First-principles data

1. Ti3NiIr2In2Al (Amm2): r²SCAN plasma frequency ωp 1.35 eV, rms band velocity at the Fermi level 2.40 ×10⁵ m/s, product of electrical resistivity ρ and carrier mean free path λ 67.2 ×10⁻¹⁶ Ω m², ωp,min 0.78 eV, highest plasma frequency ωp in any direction 2.00 eV, figure of merit ρλ along the optimal transport axis 33.0 ×10⁻¹⁶ Ω m²
2. Au6In2Sb (P-3m1): r²SCAN plasma frequency ωp 6.67 eV, rms band velocity at the Fermi level 10.4 ×10⁵ m/s, product of electrical resistivity ρ and carrier mean free path λ 12.0 ×10⁻¹⁶ Ω m², ωp,min 5.72 eV, highest plasma frequency ωp in any direction 7.09 eV, figure of merit ρλ along the optimal transport axis 10.5 ×10⁻¹⁶ Ω m²